Simulation summary

crystal, space group, theory, in-plane (ab) hole effective mass [m_e], mh* (∥ c) [m_e]
Ba3In4O9, R32, DFT (r2SCAN), 1.8, 12